{"formula": "monoclinic ReTcO4", "sg": "P2/c, monoclinic", "xc": "DFT-r2SCAN", "unit cell volume (12 atoms) [Å³]": 124.0}
{"formula": "NbAu", "sg": "Pmma", "xc": "DFT-PBEsol", "volume of the conventional unit cell (4 atoms) [Å³]": 67.60}